tetragonal lithium gold antimonide (Li4Au3Sb) in I4/mmm, tetragonal / LDA / cell volume V (Z = 2): 241.5 Å³
K4HF3 in Pm-3m / PET-MAD-S 1.6 (machine-learned potential) / cell volume V (Z = 1): 155.2 Å³
tetragonal Sc2GeSe in I41/amd, tetragonal / r2SCAN / cell volume V (16 atoms): 332.2 Å³
NiWO4 in P2/c / MACE-MPA-0 (machine-learned potential) (remark: not the ground state) / cell volume V: 135.4 Å³ / number of atoms in the cell: 12
HfTi2B6 in C2/m / r²SCAN+rVV10 / cell volume V: 161.5 Å³ / number of formula units Z: 2 / volume per atom: 8.970 Å³
tetragonal intermetallic WIr8Tl in I4/mmm, tetragonal / r2SCAN / cell volume V (Z = 4): 640.0 Å³
Mo3WSi4Ge4 in Immm / PET-OMat-S (machine-learned potential) / cell volume V (24 atoms): 347.3 Å³
tetragonal Ge2N2O in I4/mmm, tetragonal / LDA / cell volume V (Z = 2): 130.9 Å³